DFT results

Compound	Space group	Method	m_h* (harmonic average over directions) [m₀]
K2ThI6	P-31m, No. 162	r2SCAN+D3(BJ)	1.139